Calculated properties

| formula | space group | case | functional | remark | result | observed |
|---|---|---|---|---|---|---|
| monoclinic SrSeO3 | P21/m | - | DFT (r2SCAN) | - | formation energy from the elements -2.05 eV per atom | SrSeO3 (phase not stated): formation enthalpy -250.4 kcal/mol (298 K) |
| Zr3Ti2Zn | P4/mmm | - | DFT (LDA) | - | V/N 18.3 A^3/atom | - |
| BaAg8Te6 | R-3 | - | r2SCAN+rVV10 | - | density of states at the Fermi energy including spin-orbit interaction 0.50 per eV per atom | - |
| beta′-Mg9Si5 | - | 300 K | DFT (r2SCAN) | - | frequency ω at which the normalized cumulative κL reaches 50% 60 cm-1; frequency ω at which the normalized cumulative κL reaches 90% 198 cm-1 | - |
| Al4O15Sr6Y2 | C2 | manganese-on-yttrium substitution, in the growth that favours it most | r2SCAN with HSE06 band edges | - | defect formation energy ΔHD,q (q = +4, EF = EV) 0.10 eV; defect formation energy ΔHD,q (q = -1, EF = EV) 3.89 eV | - |
| monoclinic AgB4O6F(001) surface | C2 | outermost layer O, subsurface BO, from the bulk band edges | hybrid DFT (HSE06) | - | E_vac − E_VBM 7.36 eV | - |
| monoclinic potassium hafnium fluoride (K2HfF6) | C2/c | - | DFT (r2SCAN) | - | mean Bader atomic volume of potassium 18.1 Å3; mean Bader atomic volume of hafnium 9.2 Å3; mean Bader atomic volume of fluorine 13.8 Å3 | - |
| Fe3GaAl2 | C2/m | double counting: fixed, bands: r2scan, kelvin: 600 | r2SCAN+DMFT at 600 K with a fixed double counting | - | magnetic-ion contribution to the states at the poorer edge of the DMFT gap (0 if there is no gap or a wide band sets it) 0.00 % | - |
| rhombohedral intermetallic Sc4Ru2PdSn | R-3m | - | DFT (r2SCAN) | - | Sc 3d partial density of states at the Fermi level per eV per Sc atom 0.32; Ru 4d partial density of states at the Fermi level per eV per Ru atom 0.72; Pd 4d partial density of states at the Fermi level per eV per Pd atom 0.34; Sn 5s partial density of states at the Fermi level per eV per Sn atom 0.097; Sn 5p partial density of states at the Fermi level per eV per Sn atom 0.32 | - |
| CaTi4Rh5 | P4/mmm | - | DFT (r2SCAN) | - | EFG Vzz (Ca) -5.13 ×10²¹ V/m²; EFG asymmetry parameter η at the Ca site 0.00; size of the Ca NMR quadrupolar coupling CQ 5.06 MHz; highest Ca NQR frequency 1.09 MHz | - |
| Rb2CeO3 | C2/m | at 300 K | DFT (r2SCAN) | - | κph ∥ a 1.7 W/m·K; lattice thermal conductivity along [010] 1.3 W/m·K; lattice thermal conductivity along the c axis 0.96 W/m·K | - |
| Fr2Cu3SnF12 | R-3m | - | hybrid DFT (HSE06) | - | largest magnitude of the magnetisation integrated over one Cu-centred atomic sphere 0.82 μB | - |
| CuPt-ordered InGaP2 | R3m | - | AMSET without the carriers' screening of phonons (r2SCAN's bands fitted to HSE06's, with spin-orbit coupling) | - | μp at 600 K from AMSET 72 cm²/Vs; p-type PF_max (AMSET, 600 K) 28.5 μW/(cm K²); Seebeck coefficient calculated with AMSET at 600 K and a hole concentration of 10¹⁹ cm⁻³ 378 uV/K; ZT_max (p-type, T = 600 K, κph assumed) 0.88; hole mobility μh at 600 K along the second-highest-mobility axis (AMSET) 94 cm²/Vs; polar optical phonon scattering rate of holes in the pure crystal at 600 K 46.5 per ps | - |
| Fe6ZrGe4 | R-3m | (0001) surface, 6.6 Å film | DFT (r2SCAN) | not the ground state | surface energy 1.52 J/m^2 | - |
| amorphous hafnium tantalum barium oxide (Hf0.4Ta0.35Ba0.25O1.925) | - | - | r2SCAN+rVV10 | a learned potential made the glass | constant-volume specific heat (harmonic approximation, 500 K) 0.327 J g⁻¹ K⁻¹; constant-volume specific heat (harmonic approximation, 600 K) 0.338 J g⁻¹ K⁻¹ | - |
| Gd3Lu5O12 | P1 | - | r2SCAN and HSE06 | signs depend on the cell's orientation | e21 0.00 C/m2; e22 -0.01 C/m2; e23 0.06 C/m2; e24 0.01 C/m2; e25 0.01 C/m2; e26 0.03 C/m2 | - |
| orthorhombic intermetallic Ni5Ga3Sn2 | Cmcm | - | DFT (r2SCAN) | - | minimum Ni–Ga interatomic distance 2.38 Å; minimum Ni–Sn interatomic distance 2.57 Å | - |
| orthorhombic rubidium gold chloride (Rb2AuCl) | Cmcm | under uniaxial strain of -2.4% in the [010] direction | TM | - | E_strain 1.975 meV atom⁻¹; σ (uniaxial, tension positive) -0.735 GPa | - |
| CrAsO4 | Pnma | Cr 2p core level, reference: chromium, in space group 229 | DFT (r2SCAN) | - | initial-state contribution to the core-level shift -1.03 eV | - |
| hexagonal magnesium germanide (Mg9Ge5) | P63/m | - | hybrid DFT (HSE06) | - | calculated smallest direct gap 0.19 eV | - |
| monoclinic cesium yttrium protactinium sulfide (Cs2Y2PaS6) | C2/m | - | r2SCAN+rVV10 | - | E_hull 0.0 meV atom⁻¹; cohesive energy 5.35 eV per atom; density 4.17 g/cm^3; spin-orbit-corrected formation energy per atom -2.114 eV per atom | - |
| tetragonal intermetallic ScPd4ZnGa2 | P4/mmm | - | rev-vdW-DF2 | - | electronic density of states near the Fermi level (within about 0.2 eV) 0.505 states/eV per atom | - |
| Cs4Na2ScGaF12 | R-3m | - | DFT (r2SCAN) | - | minimum Ga–F interatomic distance 1.91 Å; minimum Sc–F interatomic distance 2.02 Å; minimum Na–F interatomic distance 2.23 Å; minimum Cs–F interatomic distance 3.11 Å | - |
| tetragonal scandium palladium silicide (ScPd2Si2) | I4/mmm | - | DFT (r2SCAN) | - | width of the photon-energy range with hyperbolic dispersion 0.00 eV; average interband ε₂ between 800 and 2500 nm 26 | - |